Simulation summary

* silicon(IV) sulfide [P21/c, No. 14]: HSE06 calculated band gap Eg 4.08 eV
* C10H10BiBr5N2 [P-1, No. 2]: HSE06 calculated band gap Eg 2.26 eV